DFT results

Crystal & Symmetry & Case & Theory & Remark & Result \\
\hline
Ca4AsPO & I4mm & holes & HSE06 with spin–orbit coupling & - & Seebeck coefficient at 300 K (doping 1e+18 per cm³) 498 μV/K; Seebeck coefficient at 300 K (doping 1e+19 per cm³) 302 μV/K; Seebeck coefficient at 300 K (doping 1e+20 per cm³) 133 μV/K; Seebeck coefficient at 300 K (doping 1e+21 per cm³) 51 μV/K \\
Ag3SbS4 & I-42m & CB electrons & r²SCAN with spin–orbit coupling & The undoped crystal's own electrons and holes change the coefficient by 10 μV/K or more up to 10¹⁸ per cm³ at 600 K and up to 10¹⁹ at 900 K, and the second set's often at heavier doping and lower temperature too. Those values hang on the gap, and on giving electrons and holes the same relaxation time. r2SCAN usually makes a gap too narrow. HSE06 gives these bands a gap of 1.16 eV & Seebeck coefficient at 300 K (doping 1e+18 per cm³) -230 μV/K; Seebeck coefficient at 300 K (doping 1e+19 per cm³) -85 μV/K; Seebeck coefficient at 300 K (doping 1e+20 per cm³) -29 μV/K \\
YCuSnSe2S & Cmcm & holes & r²SCAN with spin–orbit coupling & - & Seebeck coefficient at 300 K (doping 1e+18 per cm³) 506 μV/K; Seebeck coefficient at 300 K (doping 1e+19 per cm³) 315 μV/K; Seebeck coefficient at 300 K (doping 1e+20 per cm³) 167 μV/K; Seebeck coefficient at 300 K (doping 1e+21 per cm³) 89 μV/K \\
CsNaTiO3 & Cmcm & CB electrons & HSE06 with spin–orbit coupling & - & Seebeck coefficient at 300 K (doping 1e+18 per cm³) -572 μV/K; Seebeck coefficient at 300 K (doping 1e+19 per cm³) -375 μV/K; Seebeck coefficient at 300 K (doping 1e+20 per cm³) -191 μV/K; Seebeck coefficient at 300 K (doping 1e+21 per cm³) -72 μV/K \\
SrGa2P2 & R-3m & CB electrons & r²SCAN with spin–orbit coupling & The undoped crystal's own electrons and holes change the coefficient by 10 μV/K or more up to 10¹⁹ per cm³ at 600 K and up to 10¹⁹ at 900 K, and the second set's often at heavier doping and lower temperature too. Those values hang on the gap, and on giving electrons and holes the same relaxation time. r2SCAN usually makes a gap too narrow. HSE06 gives these bands a gap of 0.56 eV & Seebeck coefficient at 300 K (doping 1e+18 per cm³) -525 μV/K; Seebeck coefficient at 300 K (doping 1e+19 per cm³) -331 μV/K; Seebeck coefficient at 300 K (doping 1e+20 per cm³) -150 μV/K; Seebeck coefficient at 300 K (doping 1e+21 per cm³) -40 μV/K \\
Al2GeS & I-42d & holes & r²SCAN with spin–orbit coupling & - & Seebeck coefficient at 300 K (doping 1e+18 per cm³) 606 μV/K; Seebeck coefficient at 300 K (doping 1e+19 per cm³) 410 μV/K; Seebeck coefficient at 300 K (doping 1e+20 per cm³) 230 μV/K; Seebeck coefficient at 300 K (doping 1e+21 per cm³) 117 μV/K \\
Ag6SbAsS6 & R3 & CB electrons & HSE06 with spin–orbit coupling & - & Seebeck coefficient at 300 K (doping 1e+18 per cm³) -481 μV/K; Seebeck coefficient at 300 K (doping 1e+19 per cm³) -286 μV/K; Seebeck coefficient at 300 K (doping 1e+20 per cm³) -117 μV/K; Seebeck coefficient at 300 K (doping 1e+21 per cm³) -43 μV/K \\
rocksalt BaSe & - & holes & HSE06 with spin–orbit coupling & - & Seebeck coefficient at 300 K (doping 1e+18 per cm³) 523 μV/K; Seebeck coefficient at 300 K (doping 1e+19 per cm³) 327 μV/K; Seebeck coefficient at 300 K (doping 1e+20 per cm³) 151 μV/K; Seebeck coefficient at 300 K (doping 1e+21 per cm³) 78 μV/K \\
6H-Ba3SrTa2O9 & - & holes & HSE06 with spin–orbit coupling & The holes are so heavy that they may hop rather than move in bands, which the calculation assumes & Seebeck coefficient at 300 K (doping 1e+18 per cm³) 801 μV/K; Seebeck coefficient at 300 K (doping 1e+19 per cm³) 602 μV/K; Seebeck coefficient at 300 K (doping 1e+20 per cm³) 403 μV/K; Seebeck coefficient at 300 K (doping 1e+21 per cm³) 200 μV/K \\
Ba2ZrTiO6 & Fm-3m & holes & r²SCAN with spin–orbit coupling & - & Seebeck coefficient at 300 K (doping 1e+18 per cm³) 743 μV/K; Seebeck coefficient at 300 K (doping 1e+19 per cm³) 545 μV/K; Seebeck coefficient at 300 K (doping 1e+20 per cm³) 348 μV/K; Seebeck coefficient at 300 K (doping 1e+21 per cm³) 163 μV/K \\
Hg4Te3Se & Pmn21 & electrons & r²SCAN with spin–orbit coupling & The undoped crystal's own electrons and holes change the coefficient by 10 μV/K or more up to 10¹⁸ per cm³ at 300 K, up to 10¹⁹ at 600 K and up to 10¹⁹ at 900 K, and the second set's often at heavier doping and lower temperature too. Those values hang on the gap, and on giving electrons and holes the same relaxation time. r2SCAN usually makes a gap too narrow. HSE06 gives these bands no gap & Seebeck coefficient at 300 K (doping 1e+18 per cm³) -93 μV/K; Seebeck coefficient at 300 K (doping 1e+19 per cm³) -72 μV/K; Seebeck coefficient at 300 K (doping 1e+20 per cm³) -21 μV/K \\
LiAuF4 & C2/c & holes & r²SCAN with spin–orbit coupling & The holes are so heavy that they may hop rather than move in bands, which the calculation assumes & Seebeck coefficient at 300 K (doping 1e+18 per cm³) 779 μV/K; Seebeck coefficient at 300 K (doping 1e+19 per cm³) 580 μV/K; Seebeck coefficient at 300 K (doping 1e+20 per cm³) 382 μV/K; Seebeck coefficient at 300 K (doping 1e+21 per cm³) 188 μV/K \\